Computed values

compound & space group & system & measured & functional & remark & result \\
\hline
CaLa$_{3}$Al$_{8}$ & R3m & - & - & DFT-r2SCAN & - & unscreened Drude ħω_p 3.15 eV; lowest principal unscreened plasma frequency 3.02 eV; first (lowest) plasmon energy 13.14 eV; −ε′/ε″ (633 nm) 0.18; α$_{s}$ (opaque sample) 36 %; daylight transmittance of a 10 nm film 18 % \\
SbAsTe3 & C2/m & - & - & r²SCAN+rVV10 shifted to the HSE06 gap & - & RI (long-wavelength limit) 5.70; electronic dielectric constant 32.5; 589 nm refractive index 5.28; long-wavelength Δn 1.462; Δn(589 nm) 1.660; direct absorption edge (α = 1 μm⁻¹) 0.65 eV \\
CsSrNp$_{2}$O$_{7}$ & P4/mmm & - & - & DFT-r2SCAN & - & ΔE$_{hull}$ 96 meV per atom; crystal binding energy relative to isolated atoms 5.88 eV per atom; theoretical density 6.72 g/cm^3; formation energy with SOC -3.098 eV per atom \\
Gd8Lu4Al17Si3O45N3 & P1 & - & - & DFT-HSE06 & - & computed band gap E$_{g}$ 4.25 eV \\
Fe$_{7}$Ir & Im$\bar{3}$m & - & - & DFT-r2SCAN & - & theoretical density 9.89 g/cm^3; energy relative to competing phases -5 meV per atom; crystal binding energy relative to isolated atoms 5.07 eV per atom; D(E$_{F}$) 0.72 per eV per atom \\
NaTlSiO4 & Pnma & - & - & r²SCAN shifted to the HSE06 gap & - & RI (long-wavelength limit) 1.85; electronic dielectric constant 3.43; 589 nm refractive index 1.90; long-wavelength Δn 0.068; Δn(589 nm) 0.089; Abbe coefficient 21 \\
CrNi3Pt & C2/m & - & - & DFT-r2SCAN & - & EFG V$_{zz}$ (Cr) -0.60 ×10²¹ V/m²; size of the Cr NMR quadrupolar coupling C$_{Q}$ 2.18 MHz; highest pure quadrupole resonance frequency of chromium 1.10 MHz \\
RaSr$_{2}$Mn$_{2}$Si$_{4}$O$_{14}$ & C2 & - & - & r²SCAN+U & - & mean-field ordering temperature 117 K; paramagnetic Curie temperature θ$_{p}$ 117 K; total magnon bandwidth W$_{mag}$ 32 meV \\
calcite-type InBO3 & R-3c & at 600 K & - & DFT-r2SCAN & - & a-axis lattice thermal conductivity of a single 100 nm grain 5.9 W/m·K; κ$_{L}$ ∥ b (within one 100 nm grain) 5.9 W/m·K; c-axis κ$_{ph}$ within one 100 nm crystallite 5.0 W/m·K \\
α-Zn$_{3}$V$_{2}$O$_{8}$ & - & - & - & r²SCAN+D3(BJ)-ATM & - & V/N 11.0 A^3/atom \\
MgAuSb & F$\bar{4}$3m & in the MgPtSb lattice & - & DFT-r2SCAN & - & mean nearest-neighbour distance 2.725 Å; average distance from the Au site to its 8 nearest neighbors 2.725 Å \\
Ba$_{2}$IrO$_{5}$ & Pnma & - & - & DFT-HSE06 & - & computed min. direct gap 2.08 eV \\
SrCuTeF & P4/nmm & - & - & DFT-HSE06 & - & computed min. direct gap 2.54 eV; computed E$_{gap}$ with SO coupling 2.33 eV; computed lowest direct energy gap with spin–orbit effects 2.33 eV \\
pyrochlore Y$_{2}$Ti$_{2}$O$_{7}$ & Fd$\bar{3}$m & - & - & PBE0 & - & highest Γ-point phonon frequency including LO-TO splitting 803 cm^-1 \\
amorphous As31Se58Te11 & - & - & - & r²SCAN+rVV10 & a learned potential made the glass & density (d) 4.580 g/cm^3; E-modulus 14.367 GPa; mean coordination number 2.323; bond length (mean) 2.460 Å; ΔE$_{form}$ -0.005 eV per atom \\
Zr$_{4}$CoP & P4/mcc & - & - & r²SCAN with spin–orbit coupling & - & orbital magnetic moment of zirconium with spins along the a axis -0.002 μ_B; orbital magnetic moment of cobalt with spins along the a axis 0.019 μ_B \\
Ba2SnS4 & P21/c & - & - & r²SCAN+rVV10 & - & root-mean-square displacement of Ba along one axis at 0 K 0.044 Å; root-mean-square displacement of Sn along one axis at 0 K 0.040 Å; root-mean-square displacement of S along one axis at 0 K 0.059 Å \\
BaSnO$_{3}$ & R$\bar{3}$ & - & - & DFT-r2SCAN & - & Sn–O nearest-neighbor distance 2.08 Å; Ba–O nearest-neighbor distance 2.56 Å \\
Ga2Se2Te & I41md & +0.75% biaxial strain in the (001) plane & - & r²SCAN+D3(BJ) & - & electron effective mass m* 0.42 m_0 \\
MnNiCu$_{2}$ & I4/mmm & - & - & HSE12s & - & electronic density of states near the Fermi level (within about 0.2 eV) 0.186 states/eV per atom; spin polarisation near the Fermi level 8.10 %; highest spin moment of any atom 4.186 μ_B \\
RbAuSe & Cmcm & - & - & r²SCAN+rVV10 & - & energy spacing of the two uppermost valence bands 0.98 eV \\
CaMg$_{2}$CrN$_{4}$ & Pmn2$_{1}$ & - & - & DFT-r2SCAN & - & largest thickness-shear coupling k² 9.4 %; maximum clamped-film piezoelectric constant e$_{31}$,f 1.34 C/m2; largest piezoelectric energy harvesting (PEH) figure of merit 14.9 GPa \\
Na$_{2}$WO$_{4}$ & Fd$\bar{3}$m & - & static permittivity 5.7 (ceramic, microwave frequency, cold sintered, optimized sintering and heat treatment) & DFT-HSE06 & - & ε$_{s}$ 6.1 \\
YCoPd2Ga4 & R-3m & - & - & r²SCAN with spin–orbit coupling & - & orbital magnetic moment of cobalt with spins along the a axis 0.063 μ_B \\
CuAl$_{5}$(110) & Pmmm & film 11.2 angstroms in thickness & - & DFT-r2SCAN & - & mean nearest-neighbour distance 2.704 Å; slab thickness between the outermost nuclei 9.284 Å; shortest interatomic distance 2.608 Å \\
Ta4AlC3 & P63/mmc & - & - & optB86b-vdW & the same as without the splitting, since it is a metal in optB86b-vdW & highest Γ-point phonon frequency including LO-TO splitting 715 cm^-1 \\
TaW5Mo2 & Pbam & neutral W-on-Mo antisite, 32-atom cell, from the pure elements & - & r²SCAN+SOC & doubtful: it includes the strain energy of another functional's geometry & formation enthalpy 0.05 eV \\
juangodoyite Na$_{2}$Cu(CO$_{3}$)$_{2}$ & - & - & - & DFT-r2SCAN & - & effective mass of holes in the b direction 2.4 m_0; hole eff. mass (7° from [101]) 3.4 m_0; hole eff. mass (12° from [10$\bar{1}$]) 6.2 m_0 \\
LuIrH3 & Cmcm & - & - & DFT-r2SCAN & - & hyperbolic window width 2.22 eV; average interband contribution to Im(ε) in the 800–2500 nm range 1.6 \\
SrCo$_{2}$As$_{2}$ & I4/mmm & - & - & DFT-r2SCAN & - & Fermi-level density of states 0.51 per eV per atom \\
ordered Cr$_{2}$Se$_{1.5}$S$_{1.5}$ & R3 & evaluated at temperature T = 600 K & - & DFT-r2SCAN & - & ω at 50% κ$_{ph}$ accumulation 62 cm^-1; ω at 90% κ$_{ph}$ accumulation 124 cm^-1 \\
Sc$_{3}$Au$_{2}$Ga$_{4}$ & C2/m & - & - & DFT-r2SCAN & - & single-crystal elastic constant C44 56.4 GPa; single-crystal elastic constant C55 52.8 GPa; single-crystal elastic constant C66 58.4 GPa; single-crystal elastic constant C15 -22.1 GPa; single-crystal elastic constant C25 -11.8 GPa; single-crystal elastic constant C35 -20.9 GPa \\